When Y2ZnAl3 (space group P63/mmc) is calculated with r2SCAN+D3(BJ)-ATM+SOC, the unit cell volume is 235.2 Å³, the number of atoms in the cell is 12 and the volume per atom is 19.60 Å³.